First-principles data

[r2SCAN+U] monoclinic SrCuZnF₆ (C2): unit-cell volume (18 atoms) = 253.6 Å³, volume per atom = 14.09 Å³
[r2SCAN+rVV10] tetragonal HI (P4₂/n): cell volume V = 446.1 Å³, number of atoms in the cell = 16, volume per atom = 27.88 Å³
[HSE12s] rhombohedral SrAg₃ (R-3m): cell volume (hexagonal axes) = 313.7 Å³, number of atoms in the cell = 12, volume per atom = 26.14 Å³
[MS2] antifluorite Mg₂Sn: volume of the unit cell (Z = 4) = 308.3 Å³
[r2SCAN+U] orthorhombic Dy₂MnSbO₇ (Imma): unit cell volume (Z = 4) = 533.7 Å³, volume per atom = 12.13 Å³
[r2SCAN+SOC] tetragonal Mg₄ZnSn (P4/mmm): unit-cell volume (6 atoms) = 143.6 Å³
[PET-OMAD-S+D3(BJ) (machine-learned potential)] C17H22B10 (P-1): unit cell volume (Z = 2) = 854.6 Å³
[r2SCAN+rVV10] triclinic NbBr₃F₆ (P-1): volume of the conventional unit cell (20 atoms) = 402.8 Å³
[MACE-MPA-0 (machine-learned potential)] tetragonal Co₂FeCd (P4/mmm): unit cell volume = 54.17 Å³, number of atoms in the cell = 4, volume per atom = 13.54 Å³
[PET-OMat-S (machine-learned potential)] CdMg3S3Se (R3m): unit cell volume (hexagonal axes) = 594.9 Å³, number of atoms in the cell = 24, volume per atom = 24.79 Å³
[PET-OMat-S (machine-learned potential)] rhombohedral CaNi₄In₂Sn (R-3m): volume of the conventional unit cell (hexagonal axes, 24 atoms) = 421.5 Å³
[r2SCAN] monoclinic Cu₂Ga₅O₂N (Cc): unit cell volume (160 atoms) = 2194 Å³, volume per atom = 13.71 Å³